DFT results

At the r²SCAN level, LiVO3 in P21/c shows a κ_L along a at 300 K (BTE, r2SCAN) of 2.31 W/(m·K), a component of the lattice thermal conductivity tensor along b at 300 K (DFT-r2SCAN, BTE) of 1.37 W/(m·K), a κ_L along c at 300 K (r2SCAN-BTE) of 1.20 W/(m·K), a κ-weighted median phonon MFP (r2SCAN, BTE, 300 K) of 2.9 nm, an isotopically pure average lattice thermal conductivity at 300 K (r2SCAN, BTE) of 1.62 W/(m·K) and a four-phonon scattering fraction for heat-carrying modes at 300 K from the Boltzmann transport equation with r2SCAN of 19.2 %.
According to r²SCAN, TlCuHfSe₃ in Cmcm has a κ_L along a at 300 K (BTE, r2SCAN) of 1.41 W/(m·K), a component of the lattice thermal conductivity tensor along b at 300 K (DFT-r2SCAN, BTE) of 0.33 W/(m·K), a κ_L along c at 300 K (r2SCAN-BTE) of 1.03 W/(m·K), a κ-weighted median phonon MFP (r2SCAN, BTE, 300 K) of 3.6 nm, an isotopically pure average lattice thermal conductivity at 300 K (r2SCAN, BTE) of 0.93 W/(m·K) and a four-phonon scattering fraction for heat-carrying modes at 300 K from the Boltzmann transport equation with r2SCAN of 20.3 %.
At the r2SCAN+D4 level, SiSeS in P2₁/c shows a κ_L along a at 300 K (BTE, r2SCAN) of 1.17 W/(m·K), a component of the lattice thermal conductivity tensor along b at 300 K (DFT-r2SCAN, BTE) of 2.96 W/(m·K), a κ_L along c at 300 K (r2SCAN-BTE) of 5.98 W/(m·K), a four-phonon scattering fraction for heat-carrying modes at 300 K from the Boltzmann transport equation with r2SCAN of 15.0 %, a κ-weighted median phonon MFP (r2SCAN, BTE, 300 K) of 21.2 nm and an isotopically pure average lattice thermal conductivity at 300 K (r2SCAN, BTE) of 3.32 W/(m·K).
According to r2SCAN+rVV10, Mg₂ZnAs₂ in P3m1 has a κ_L along a at 300 K (BTE, r2SCAN) of 2.38 W/(m·K), a component of the lattice thermal conductivity tensor along b at 300 K (DFT-r2SCAN, BTE) of 2.38 W/(m·K), a κ_L along c at 300 K (r2SCAN-BTE) of 1.43 W/(m·K), a κ-weighted median phonon MFP (r2SCAN, BTE, 300 K) of 9.8 nm, an isotopically pure average lattice thermal conductivity at 300 K (r2SCAN, BTE) of 2.09 W/(m·K) and a four-phonon scattering fraction for heat-carrying modes at 300 K from the Boltzmann transport equation with r2SCAN of 11.5 %.
According to r²SCAN, AgMg₂GaSe₄ in I4̄2m has a κ_L along a at 300 K (BTE, r2SCAN) of 2.55 W/(m·K), a component of the lattice thermal conductivity tensor along b at 300 K (DFT-r2SCAN, BTE) of 2.55 W/(m·K), a κ_L along c at 300 K (r2SCAN-BTE) of 2.44 W/(m·K), a κ-weighted median phonon MFP (r2SCAN, BTE, 300 K) of 67.4 nm, an isotopically pure average lattice thermal conductivity at 300 K (r2SCAN, BTE) of 2.56 W/(m·K) and a four-phonon scattering fraction for heat-carrying modes at 300 K from the Boltzmann transport equation with r2SCAN of 24.3 %.
In the lab, AlN (wurtzite, P63mc) shows a thermal conductivity of 180 W/(m K) (ceramic) and a thermal conductivity of 260 W/(m K). At the r2SCAN+rVV10 level, 4H-aluminium nitride shows a κ_L along a at 300 K (BTE, r2SCAN) of 263.35 W/(m·K), a component of the lattice thermal conductivity tensor along b at 300 K (DFT-r2SCAN, BTE) of 263.35 W/(m·K), a κ_L along c at 300 K (r2SCAN-BTE) of 212.83 W/(m·K), a κ-weighted median phonon MFP (r2SCAN, BTE, 300 K) of 184.8 nm, an isotopically pure average lattice thermal conductivity at 300 K (r2SCAN, BTE) of 246.93 W/(m·K) and a four-phonon scattering fraction for heat-carrying modes at 300 K from the Boltzmann transport equation with r2SCAN of 1.8 %.